[LAK] ordered Mg₀.₂₅Hg₀.₇₅S (space group Pm): hole mass (harmonic mean over directions) = 0.288 m_e
[PBE] Al₂ScN₃ (space group P3m1): hole mass (harmonic mean over directions) = 1.784 m_e